First-principles data

AuNi2Sr2 [Immm] was studied in BEEF-vdW, where its volume of the unit cell equals 228.4 Å³ and its number of atoms in the cell equals 10.